formula & space group & case & measured & functional & result \\
\hline
CdS₁₋ₓTeₓ (x = 0.625) & P6₃mc, no. 186 & random-alloy phase & - & r2SCAN+rVV10 & formation energy -0.59 eV atom⁻¹ \\
Cr₂Mn₃O₂₄P₆Sb & P1, no. 1 & - & - & HSE06 & calculated lowest direct bandgap 1.13 eV; calculated Eg (with SOC) 1.13 eV \\
yttrium molybdenum boride (YMoB₄) & Pbam, no. 55 & - & band gap = 0.28 eV (resistivity vs temperature) & r2SCAN & calculated lowest direct bandgap 0.46 eV \\
Y2Pt4Ga3Al & P-4m2 & - & - & r2SCAN & mean atoms-in-molecules (AIM) basin volume for Y 15.4 Å^3; mean atoms-in-molecules (AIM) basin volume for Pt 25.6 Å^3; mean atoms-in-molecules (AIM) basin volume for Ga 14.0 Å^3; mean atoms-in-molecules (AIM) basin volume for Al 7.0 Å^3 \\